Q: What does r2SCAN+rVV10 give for Sn₄SeBr₆ [Cm]?
A: The field gradient Vzz (Se) is -30.3 ×10²¹ V/m² and the field gradient's asymmetry (Se) is 0.24.

Task: estimate the r2SCAN result for Ti2Co2Au [P4/mbm].
Answer: shear modulus 76.3 GPa, Young's modulus 198 GPa, Poisson ratio 0.30, density 9.92 g/cm³, hydrostatic bulk modulus 161 GPa and universal anisotropy index 0.13

Q: What does r2SCAN give for VWCr₃ [Cmcm]?
A: The volume is 13.1 Å³ per atom.

Task: estimate the a constant relaxation time in r2SCAN with spin-orbit coupling result for PtAs2 [Pa-3] (temperature: 300, doping: 20).
Answer: Seebeck coefficient with 10²⁰ electrons per cm³ at 300 K from the bands alone -59 μV/K and Seebeck coefficient with 10²⁰ holes per cm³ at 300 K from the bands alone 146 μV/K

Q: What does PET-OMat-S (machine-learned potential) give for Si(Ga) (site 3 of 3) in Ga₅Al₂As₇ [Imm2] (sublattice concentration 1/10)?
A: The substitution energy is 1.02 eV.

Task: estimate the r2SCAN+rVV10 result for Ni₂MnSe₃ [P2₁/m].
Answer: magnetic moment 0.00 μB per atom

Task: estimate the N12 result for InAl₃P₃Bi [P3m1] (under an applied pressure of 4.5 GPa).
Answer: density of states within about 0.2 eV of the Fermi level 0.126 states/eV per atom

Q: What does MACE-MPA-0 (machine-learned potential) give for La₃YIn₄ [P4/mmm] (uniaxially strained by +1.5% along [100])?
A: The volume is 30.0 Å³ per atom.

Q: What does r2SCAN+rVV10 give for CaN₂F₂(102̄) surface [C2/m] (top layer NF, then Ca)?
A: The filled surface states above valence top is 0.46 eV, the empty surface states below conduction bottom is 0.25 eV and the tensile surface stress averaged over directions is 0.4 N/m.

Task: estimate the LDA result for SrCa₂Zn₅Ga₄ [C2].
Answer: formation energy -0.37 eV per atom

Q: What does r2SCAN+rVV10 give for C₁₈H₃₂Cl₂N₁₂O₄Zn [P1̄]?
A: The elastic constant (C45) is 0.2 GPa, the elastic constant (C46) is -0.5 GPa and the elastic constant (C56) is 1.6 GPa.

Task: estimate the r2SCAN+rVV10 with HSE06 band edges result for Li(Cd) in CsYCdSe₃ [Cmcm] (remark: further charges may be stable).
Answer: zero phonon line (electron capture at charge 0) 2.61 eV, relaxation energy (electron capture at charge 0) 0.87 eV, mean phonon energy (electron capture at charge 0) 17 meV, lower bound on the Huang Rhys factor (electron capture at charge 0) 49.8, classical barrier to nonradiative capture (electron capture at charge 0) 0.88 eV and emission peak if radiative (electron capture at charge 0) 1.75 eV

Task: estimate the HSEsol result for Mg₂HgZnTe₄(112̄0) surface [P3m1] (9.0 Å thick film).
Answer: surface electron affinity 3.62 eV

Task: estimate the r2SCAN+rVV10 result for Li2B2O4(OH)4 [P21/c].
Answer: elastic constant (C46) -4.3 GPa

Q: What does r2SCAN give for Sc₂Ru₅B₄ [Pbam]?
A: The interband ε2 (0.5 eV) is 16, the interband ε2 (0.75 eV) is 19, the interband ε2 (1 eV) is 16, the interband ε2 (1.25 eV) is 15, the interband ε2 (1.5 eV) is 15 and the interband ε2 (2 eV) is 18.

Q: What does r2SCAN+rVV10 give for a R3̄m MgCN₂ (011̄2)/F4̄3m ZnTe (100) junction?
A: The work of separation is 0.36 J/m², the shortest distance across is 2.11 Å and the interface dipole is -0.99 eV.